Calculated properties

r2SCAN run on monoclinic BaPt2Ga2 in P21/c (remark: metallic, and in good metals electrons carry most of the heat) finished: bulk/shear modulus ratio = 3.38, longitudinal wave velocity = 3.37 km s⁻¹, transverse sound velocity = 1.55 km s⁻¹, mean sound velocity v_m = 1.75 km s⁻¹, Debye temperature (Θ_D) = 183 K, theoretical minimum κ_L = 0.45 W/m·K
r2SCAN run on tetragonal Sc6CoRu in I4/mmm (remark: metallic, and in good metals electrons carry most of the heat) finished: bulk/shear modulus ratio = 1.91, longitudinal wave velocity = 5.40 km s⁻¹, transverse sound velocity = 3.00 km s⁻¹, mean sound velocity v_m = 3.34 km s⁻¹, Debye temperature (Θ_D) = 362 K, theoretical minimum κ_L = 0.84 W/m·K
r2SCAN+rVV10 run on rhombohedral Sb4S3 in R-3m (remark: metallic, and in good metals electrons carry most of the heat) finished: bulk/shear modulus ratio = 1.82, longitudinal wave velocity = 3.40 km s⁻¹, transverse sound velocity = 1.92 km s⁻¹, mean sound velocity v_m = 2.13 km s⁻¹, Debye temperature (Θ_D) = 213 K, theoretical minimum κ_L = 0.45 W/m·K
r2SCAN+U run on orthorhombic MnCr2NbO8 in Cmmm finished: bulk/shear modulus ratio = 2.05, longitudinal wave velocity = 8.44 km s⁻¹, transverse sound velocity = 4.59 km s⁻¹, mean sound velocity v_m = 5.12 km s⁻¹, Debye temperature (Θ_D) = 704 K, theoretical minimum κ_L = 2.1 W/m·K
r2SCAN run on MnCoP in Pnma (remark: metallic, and in good metals electrons carry most of the heat) finished: bulk/shear modulus ratio = 1.51, longitudinal wave velocity = 6.76 km s⁻¹, transverse sound velocity = 4.01 km s⁻¹, mean sound velocity v_m = 4.44 km s⁻¹, Debye temperature (Θ_D) = 589 K, theoretical minimum κ_L = 1.6 W/m·K
r2SCAN+rVV10 run on SrCa2SnSe4 in P2/m finished: bulk/shear modulus ratio = 1.65, longitudinal wave velocity = 4.55 km s⁻¹, transverse sound velocity = 2.63 km s⁻¹, mean sound velocity v_m = 2.92 km s⁻¹, Debye temperature (Θ_D) = 288 K, theoretical minimum κ_L = 0.60 W/m·K
r2SCAN run on rhombohedral LaMg3P3 in R-3 finished: bulk/shear modulus ratio = 1.55, longitudinal wave velocity = 6.21 km s⁻¹, transverse sound velocity = 3.66 km s⁻¹, mean sound velocity v_m = 4.05 km s⁻¹, Debye temperature (Θ_D) = 419 K, theoretical minimum κ_L = 0.91 W/m·K
r2SCAN run on CeNiZn in P-62m (remark: metallic, and in good metals electrons carry most of the heat) finished: bulk/shear modulus ratio = 2.77, longitudinal wave velocity = 3.97 km s⁻¹, transverse sound velocity = 1.96 km s⁻¹, mean sound velocity v_m = 2.20 km s⁻¹, Debye temperature (Θ_D) = 250 K, theoretical minimum κ_L = 0.64 W/m·K
r2SCAN+U run on Sr3Co2IrO9 in C2 finished: bulk/shear modulus ratio = 2.63, longitudinal wave velocity = 5.87 km s⁻¹, transverse sound velocity = 2.95 km s⁻¹, mean sound velocity v_m = 3.30 km s⁻¹, Debye temperature (Θ_D) = 429 K, theoretical minimum κ_L = 1.2 W/m·K
r2SCAN+rVV10 run on orthorhombic Rb2AuAs in Cmcm finished: bulk/shear modulus ratio = 2.41, longitudinal wave velocity = 2.46 km s⁻¹, transverse sound velocity = 1.27 km s⁻¹, mean sound velocity v_m = 1.42 km s⁻¹, Debye temperature (Θ_D) = 134 K, theoretical minimum κ_L = 0.28 W/m·K
r2SCAN run on monoclinic YAg2AsSe4 in P2/m finished: bulk/shear modulus ratio = 3.12, longitudinal wave velocity = 3.85 km s⁻¹, transverse sound velocity = 1.83 km s⁻¹, mean sound velocity v_m = 2.05 km s⁻¹, Debye temperature (Θ_D) = 215 K, theoretical minimum κ_L = 0.52 W/m·K
r2SCAN+rVV10 run on monoclinic C10H6I2 in Cc finished: bulk/shear modulus ratio = 2.93, longitudinal wave velocity = 2.52 km s⁻¹, transverse sound velocity = 1.22 km s⁻¹, mean sound velocity v_m = 1.37 km s⁻¹, Debye temperature (Θ_D) = 172 K, theoretical minimum κ_L = 0.49 W/m·K
r2SCAN run on tetragonal YSc2In in P4/mmm (remark: metallic, and in good metals electrons carry most of the heat) finished: bulk/shear modulus ratio = 1.57, longitudinal wave velocity = 4.67 km s⁻¹, transverse sound velocity = 2.74 km s⁻¹, mean sound velocity v_m = 3.04 km s⁻¹, Debye temperature (Θ_D) = 309 K, theoretical minimum κ_L = 0.66 W/m·K
r2SCAN run on cubic Y4CuAl12 in Im-3m (remark: metallic, and in good metals electrons carry most of the heat) finished: bulk/shear modulus ratio = 1.36, longitudinal wave velocity = 6.52 km s⁻¹, transverse sound velocity = 3.98 km s⁻¹, mean sound velocity v_m = 4.39 km s⁻¹, Debye temperature (Θ_D) = 493 K, theoretical minimum κ_L = 1.1 W/m·K
r2SCAN+rVV10 run on orthorhombic LuSI in Pmmn finished: bulk/shear modulus ratio = 1.35, longitudinal wave velocity = 2.85 km s⁻¹, transverse sound velocity = 1.74 km s⁻¹, mean sound velocity v_m = 1.92 km s⁻¹, Debye temperature (Θ_D) = 180 K, theoretical minimum κ_L = 0.35 W/m·K
r2SCAN+rVV10 run on orthorhombic Ba3ZnIn in Cmcm (remark: metallic, and in good metals electrons carry most of the heat) finished: bulk/shear modulus ratio = 1.52, longitudinal wave velocity = 2.57 km s⁻¹, transverse sound velocity = 1.52 km s⁻¹, mean sound velocity v_m = 1.69 km s⁻¹, Debye temperature (Θ_D) = 146 K, theoretical minimum κ_L = 0.26 W/m·K
r2SCAN run on monoclinic LaCoSi in P21/c (remark: metallic, and in good metals electrons carry most of the heat) finished: bulk/shear modulus ratio = 2.55, longitudinal wave velocity = 4.27 km s⁻¹, transverse sound velocity = 2.17 km s⁻¹, mean sound velocity v_m = 2.43 km s⁻¹, Debye temperature (Θ_D) = 268 K, theoretical minimum κ_L = 0.66 W/m·K
r2SCAN run on orthorhombic CaLaPt2Zn4 in Amm2 (remark: metallic, and in good metals electrons carry most of the heat) finished: bulk/shear modulus ratio = 2.97, longitudinal wave velocity = 3.28 km s⁻¹, transverse sound velocity = 1.58 km s⁻¹, mean sound velocity v_m = 1.78 km s⁻¹, Debye temperature (Θ_D) = 197 K, theoretical minimum κ_L = 0.49 W/m·K
r2SCAN run on tetragonal Ag2CuGaSe4 in I-4 (remark: metallic, and in good metals electrons carry most of the heat) finished: bulk/shear modulus ratio = 7.01, longitudinal wave velocity = 3.55 km s⁻¹, transverse sound velocity = 1.23 km s⁻¹, mean sound velocity v_m = 1.40 km s⁻¹, Debye temperature (Θ_D) = 145 K, theoretical minimum κ_L = 0.40 W/m·K
r2SCAN+rVV10 run on rhombohedral Bi2SbAs in R3m (remark: metallic, and in good metals electrons carry most of the heat) finished: bulk/shear modulus ratio = 2.47, longitudinal wave velocity = 2.46 km s⁻¹, transverse sound velocity = 1.26 km s⁻¹, mean sound velocity v_m = 1.41 km s⁻¹, Debye temperature (Θ_D) = 133 K, theoretical minimum κ_L = 0.28 W/m·K
r2SCAN run on chalcopyrite ZnSiAs2 finished: bulk/shear modulus ratio = 1.58, longitudinal wave velocity = 5.49 km s⁻¹, transverse sound velocity = 3.22 km s⁻¹, mean sound velocity v_m = 3.57 km s⁻¹, Debye temperature (Θ_D) = 382 K, theoretical minimum κ_L = 0.86 W/m·K [measured: Debye temperature = 336 K (chalcopyrite)]
r2SCAN run on MgCoGa4 in Pmma (remark: metallic, and in good metals electrons carry most of the heat) finished: bulk/shear modulus ratio = 1.98, longitudinal wave velocity = 4.92 km s⁻¹, transverse sound velocity = 2.70 km s⁻¹, mean sound velocity v_m = 3.01 km s⁻¹, Debye temperature (Θ_D) = 358 K, theoretical minimum κ_L = 0.91 W/m·K
r2SCAN run on Mg4Zn2In5 in P2/m (remark: metallic, and in good metals electrons carry most of the heat) finished: bulk/shear modulus ratio = 3.20, longitudinal wave velocity = 3.54 km s⁻¹, transverse sound velocity = 1.66 km s⁻¹, mean sound velocity v_m = 1.87 km s⁻¹, Debye temperature (Θ_D) = 200 K, theoretical minimum κ_L = 0.49 W/m·K
r2SCAN run on monoclinic SrAu2(SO4)4 in C2/c finished: bulk/shear modulus ratio = 1.90, longitudinal wave velocity = 3.21 km s⁻¹, transverse sound velocity = 1.78 km s⁻¹, mean sound velocity v_m = 1.98 km s⁻¹, Debye temperature (Θ_D) = 234 K, theoretical minimum κ_L = 0.59 W/m·K
r2SCAN+U run on orthorhombic Mg14ZnVO16 in Pmmm finished: bulk/shear modulus ratio = 1.32, longitudinal wave velocity = 9.30 km s⁻¹, transverse sound velocity = 5.70 km s⁻¹, mean sound velocity v_m = 6.30 km s⁻¹, Debye temperature (Θ_D) = 889 K, theoretical minimum κ_L = 2.6 W/m·K
r2SCAN run on Y4Pd3Al in Pmm2 (remark: metallic, and in good metals electrons carry most of the heat) finished: bulk/shear modulus ratio = 3.25, longitudinal wave velocity = 4.23 km s⁻¹, transverse sound velocity = 1.98 km s⁻¹, mean sound velocity v_m = 2.23 km s⁻¹, Debye temperature (Θ_D) = 233 K, theoretical minimum κ_L = 0.56 W/m·K
r2SCAN run on tetragonal CaPd2CuAs in P4/nmm (remark: metallic, and in good metals electrons carry most of the heat) finished: bulk/shear modulus ratio = 3.07, longitudinal wave velocity = 4.47 km s⁻¹, transverse sound velocity = 2.13 km s⁻¹, mean sound velocity v_m = 2.39 km s⁻¹, Debye temperature (Θ_D) = 273 K, theoretical minimum κ_L = 0.71 W/m·K
r2SCAN+rVV10 run on AgV4Te8 in F-43m (remark: metallic, and in good metals electrons carry most of the heat) finished: bulk/shear modulus ratio = 2.85, longitudinal wave velocity = 3.41 km s⁻¹, transverse sound velocity = 1.67 km s⁻¹, mean sound velocity v_m = 1.87 km s⁻¹, Debye temperature (Θ_D) = 188 K, theoretical minimum κ_L = 0.43 W/m·K
r2SCAN run on trigonal SrIr2P2 in P3221 finished: bulk/shear modulus ratio = 2.43, longitudinal wave velocity = 4.81 km s⁻¹, transverse sound velocity = 2.48 km s⁻¹, mean sound velocity v_m = 2.78 km s⁻¹, Debye temperature (Θ_D) = 312 K, theoretical minimum κ_L = 0.77 W/m·K
r2SCAN run on tetragonal CaSc2GaO in P4/mmm (remark: metallic, and in good metals electrons carry most of the heat) finished: bulk/shear modulus ratio = 1.36, longitudinal wave velocity = 6.68 km s⁻¹, transverse sound velocity = 4.08 km s⁻¹, mean sound velocity v_m = 4.50 km s⁻¹, Debye temperature (Θ_D) = 513 K, theoretical minimum κ_L = 1.2 W/m·K
r2SCAN+rVV10 run on Na2(HPO3F)2·5H2O in C2/c finished: bulk/shear modulus ratio = 2.20, longitudinal wave velocity = 4.44 km s⁻¹, transverse sound velocity = 2.36 km s⁻¹, mean sound velocity v_m = 2.64 km s⁻¹, Debye temperature (Θ_D) = 367 K, theoretical minimum κ_L = 1.1 W/m·K
r2SCAN+rVV10 run on Ba2AgAuP2 in P-6m2 finished: bulk/shear modulus ratio = 1.63, longitudinal wave velocity = 4.06 km s⁻¹, transverse sound velocity = 2.36 km s⁻¹, mean sound velocity v_m = 2.62 km s⁻¹, Debye temperature (Θ_D) = 265 K, theoretical minimum κ_L = 0.56 W/m·K